{"formula": "cubic LiTl₃Cl₆", "sg": "Fm3̄m", "xc": "rev-vdW-DF2", "unit cell volume [Å³]": 1054, "number of formula units Z": 4}
{"formula": "monoclinic Mn₅AuCl₁₂", "sg": "C2/m", "xc": "r2SCAN+U+rVV10", "volume of the conventional unit cell (36 atoms) [Å³]": 829.4}